DFT results

Within r2SCAN with HSE06 band edges, a boron vacancy in ZnTiB$_2$O$_6$ (No. 14) (at the defect's most favorable μ limit) is found to have a formation energy at the VBM for charge state -3 of 9.74 eV.
Within r2SCAN with HSE06 band edges, antisite germanium on the tin sublattice in Sn$_3$GeO$_8$ (No. 71) (4f (0.25, 0.5, 0), growth limit minimizing the defect's ΔH$_f$) is found to have a formation energy at the VBM for charge state +2 of -0.13 eV, a formation energy at the VBM for charge state +1 of -0.35 eV and a formation energy at the VBM for charge state 0 of 0.16 eV.
Within r2SCAN with HSE06 band edges, a chlorine atom occupying an oxygen lattice site in K$_2$OHBr (No. 11) (at the defect's most favorable μ limit) is found to have a formation energy at the VBM for charge state +1 of 0.26 eV, a formation energy at the VBM for charge state 0 of 3.66 eV and a formation energy at the VBM for charge state -1 of 7.36 eV.
Within r2SCAN with HSE06 band edges, Si on N's site in CaCN2 (R-3m) (in the growth that favours it most) (remark: further charges may be stable) is found to have a formation energy at the VBM for charge state +2 of 2.49 eV, a formation energy at the VBM for charge state +1 of 3.83 eV, a formation energy at the VBM for charge state 0 of 5.40 eV and a formation energy at the VBM for charge state -1 of 8.34 eV.
Antisite zinc on the magnesium sublattice in ZnMgLa$_2$Te$_5$ (No. 36) (at the defect's most favorable μ limit) was studied in r2SCAN+rVV10 with HSE06 band edges, where its formation energy at the VBM for charge state 0 equals 0.65 eV, its formation energy at the VBM for charge state -1 equals 2.41 eV and its formation energy at the VBM for charge state -2 equals 4.29 eV.
A chlorine atom occupying an oxygen lattice site in InScO$_3$ (No. 148) (at the defect's most favorable μ limit) was studied in r2SCAN with HSE06 band edges, where its formation energy at the VBM for charge state -1 equals 8.54 eV.
Within r2SCAN with HSE06 band edges, a chlorine atom occupying an oxygen lattice site in aluminium tantalate (No. 109) (8b (0 0.2 0.25), allowed μ$_i$ giving the lowest defect E$_{form}$) (remark: further charges may be stable) is found to have a formation energy at the VBM for charge state +1 of -1.10 eV and a formation energy at the VBM for charge state 0 of 2.46 eV.
A hydrogen interstitial defect in LaAs$_2$P$_3$ (No. 11) (at the defect's most favorable μ limit) was studied in r2SCAN with HSE06 band edges, where its formation energy at the VBM for charge state +1 equals 1.61 eV, its formation energy at the VBM for charge state 0 equals 1.68 eV and its formation energy at the VBM for charge state -1 equals 1.80 eV.
Within r2SCAN+rVV10 with HSE06 band edges, Tm on Mo's site in MoSeS (P-3m1) (in the growth that favours it most) (remark: further charges may be stable) is found to have a formation energy at the VBM for charge state +1 of 3.92 eV, a formation energy at the VBM for charge state 0 of 3.44 eV and a formation energy at the VBM for charge state -1 of 3.72 eV.
Within r2SCAN with HSE06 band edges, an oxygen self-interstitial in cuprite dicopper oxide (at the defect's most favorable μ limit) (remark: further charges may be stable) is found to have a formation energy at the VBM for charge state +2 of 2.28 eV, a formation energy at the VBM for charge state -1 of 2.74 eV and a formation energy at the VBM for charge state -2 of 4.97 eV.
An indium atom occupying a cadmium lattice site in Cd$_2$Mg$_2$Te$_3$Se (No. 5) (at the defect's most favorable μ limit) was studied in r2SCAN+rVV10 with HSE06 band edges (remark: further charges may be stable), where its formation energy at the VBM for charge state +1 equals -1.08 eV and its formation energy at the VBM for charge state -1 equals 3.07 eV.
A fluorine atom occupying an oxygen lattice site in calcite-type scandium orthoborate (at the defect's most favorable μ limit) was studied in r2SCAN with HSE06 band edges, where its formation energy at the VBM for charge state +1 equals -2.97 eV, its formation energy at the VBM for charge state 0 equals 2.35 eV and its formation energy at the VBM for charge state -1 equals 8.21 eV.
A N-on-Te substitution in AgAl2CuTe4 (I-4, no. 82) (Δμ at the growth limit of lowest defect ΔH_f) was studied in r2SCAN+rVV10 with HSE06 band edges, where its formation energy at the VBM for charge state 0 equals 3.35 eV and its formation energy at the VBM for charge state -1 equals 3.43 eV.
A strontium atom occupying a silver lattice site in AlGaAg$_2$O$_4$ (No. 164) (atomic chemical potentials pinned by the products of host decomposition) was studied in r2SCAN with HSE06 band edges, where its formation energy at the VBM for charge state +1 equals 2.78 eV and its formation energy at the VBM for charge state 0 equals 5.15 eV.
Within r2SCAN with HSE06 band edges, an oxygen self-interstitial in NZP-type rubidium zirconium phosphate (at the defect's most favorable μ limit) is found to have a formation energy at the VBM for charge state +1 of 1.89 eV, a formation energy at the VBM for charge state 0 of 3.08 eV, a formation energy at the VBM for charge state -1 of 5.89 eV and a formation energy at the VBM for charge state -2 of 9.59 eV.
Within r2SCAN+rVV10 with HSE06 band edges, antisite aluminum on the gallium sublattice in AlGaBaTe$_4$ (No. 125) (at the defect's most favorable μ limit) is found to have a formation energy at the VBM for charge state 0 of 0.00 eV.
A germanium vacancy in zinc-blende GeSi (at the defect's most favorable μ limit) was studied in r2SCAN with HSE06 band edges, where its formation energy at the VBM for charge state +2 equals 4.08 eV, its formation energy at the VBM for charge state -1 equals 3.73 eV, its formation energy at the VBM for charge state -2 equals 4.32 eV, its formation energy at the VBM for charge state -3 equals 5.49 eV and its formation energy at the VBM for charge state -4 equals 7.04 eV.
Within r2SCAN+rVV10 with HSE06 band edges, N on Se's site in CsTmZnSe3 (Cmcm) (site 4c at 0 0.95 0.25, in the growth that favours it most) (remark: further charges may be stable) is found to have a formation energy at the VBM for charge state +2 of 3.14 eV, a formation energy at the VBM for charge state +1 of 3.11 eV, a formation energy at the VBM for charge state 0 of 2.31 eV and a formation energy at the VBM for charge state -1 of 2.73 eV.
A nickel atom occupying a titanium lattice site in layered perovskite Ti$_2$Ca$_3$O$_7$ (at the defect's most favorable μ limit) was studied in r2SCAN with HSE06 band edges, where its formation energy at the VBM for charge state +1 equals 0.46 eV, its formation energy at the VBM for charge state -1 equals 2.50 eV and its formation energy at the VBM for charge state -2 equals 4.70 eV.
Within r2SCAN+rVV10 with HSE06 band edges, Cl on Se's site in Ga2TeSe4 (I4/m) (in the growth that favours it most) (remark: further charges may be stable) is found to have a formation energy at the VBM for charge state +1 of 0.04 eV and a formation energy at the VBM for charge state -1 of 2.82 eV.
A bismuth atom occupying a lead lattice site in cerussite (lead(II) carbonate) (at the defect's most favorable μ limit) was studied in r2SCAN with HSE06 band edges (remark: further charges may be stable), where its formation energy at the VBM for charge state +1 equals -2.41 eV, its formation energy at the VBM for charge state 0 equals 1.01 eV and its formation energy at the VBM for charge state -1 equals 4.97 eV.
N on Se's site in ScSbSe3 (R3m) (site 3a at 0 0 0.38, in the growth that favours it most) was studied in r2SCAN+rVV10 with HSE06 band edges, where its formation energy at the VBM for charge state 0 equals 2.13 eV and its formation energy at the VBM for charge state -1 equals 2.14 eV.
Cl on O's site in H-type La2Si2O7 (P-1) (site 2i at 0.06 0.98 0.15, in the growth that favours it most) was studied in r2SCAN with HSE06 band edges, where its formation energy at the VBM for charge state +1 equals -2.36 eV and its formation energy at the VBM for charge state -1 equals 7.01 eV.
Within r2SCAN with HSE06 band edges, N vacancy in YAl7N8 (Cm) (site 2a at 0.7 0 0.01, in the growth that favours it most) (remark: further charges may be stable) is found to have a formation energy at the VBM for charge state +3 of -3.82 eV, a formation energy at the VBM for charge state +2 of -2.58 eV, a formation energy at the VBM for charge state +1 of -1.09 eV, a formation energy at the VBM for charge state 0 of 2.91 eV, a formation energy at the VBM for charge state -1 of 7.14 eV and a formation energy at the VBM for charge state -2 of 11.84 eV.
Within r2SCAN with HSE06 band edges, a hydrogen interstitial defect in Ca$_2$SrO$_3$ (No. 164) (at the defect's most favorable μ limit) is found to have a formation energy at the VBM for charge state +1 of -1.23 eV and a formation energy at the VBM for charge state -1 of 5.67 eV.
Within r2SCAN with HSE06 band edges, a thulium atom occupying a barium lattice site in Ba$_3$As$_2$P$_4$O$_{16}$ (No. 15) (Wyckoff site 4e at 0, 0.03, 0.25, growth conditions giving the lowest defect formation energy) is found to have a formation energy at the VBM for charge state +1 of -1.87 eV, a formation energy at the VBM for charge state 0 of 2.22 eV, a formation energy at the VBM for charge state -2 of 9.99 eV and a formation energy at the VBM for charge state -3 of 14.10 eV.
Within r2SCAN with HSE06 band edges, a hydrogen interstitial defect in CoBiSe (No. 198) (at the defect's most favorable μ limit) is found to have a formation energy at the VBM for charge state +1 of 0.65 eV and a formation energy at the VBM for charge state 0 of 1.44 eV.
Within r2SCAN with HSE06 band edges, a silicon atom occupying a gallium lattice site in GaAg$_2$BS$_4$ (No. 82) (at the defect's most favorable μ limit) is found to have a formation energy at the VBM for charge state +1 of -0.32 eV, a formation energy at the VBM for charge state 0 of 2.17 eV and a formation energy at the VBM for charge state -1 of 3.76 eV.
A chlorine atom occupying an oxygen lattice site in Sn$_2$MgO$_3$ (No. 62) (4c position, (x, y, z) = (0.04, 0.25, 0.27), growth chemical potentials minimizing the defect's E$_{form}$) was studied in r2SCAN with HSE06 band edges (remark: further charges may be stable), where its formation energy at the VBM for charge state +1 equals 0.47 eV.
Within r2SCAN+rVV10 with HSE06 band edges, a carbon atom occupying a phosphorus lattice site in In$_4$CdP$_4$Se (No. 160) (Wyck. 3a, frac. coords. 0 0 0.25, most defect-favoring growth limit) is found to have a formation energy at the VBM for charge state 0 of 2.75 eV and a formation energy at the VBM for charge state -1 of 2.80 eV.
Mg vacancy in MgCd4S5 (R3m) (in the growth that favours it most) was studied in r2SCAN+rVV10 with HSE06 band edges (remark: further charges may be stable), where its formation energy at the VBM for charge state +2 equals 1.47 eV, its formation energy at the VBM for charge state 0 equals 2.79 eV, its formation energy at the VBM for charge state -1 equals 3.32 eV and its formation energy at the VBM for charge state -2 equals 4.62 eV.
An antimony self-interstitial in BiSbTe$_3$ (No. 160) (at the defect's most favorable μ limit) was studied in r2SCAN+rVV10 with HSE06 band edges (remark: further charges may be stable), where its formation energy at the VBM for charge state +3 equals 0.34 eV and its formation energy at the VBM for charge state -1 equals 2.81 eV.